Computed values

When CoNiPt14 (Amm2) is calculated with DFT (r2SCAN), the states at Fermi level with spin-orbit coupling is 1.27 per eV per atom and the cohesive energy with spin-orbit coupling is 5.09 eV/atom.

When BaPt3Si (P4mm) is calculated with DFT (r2SCAN), the volume is 19.7 Å³ per atom.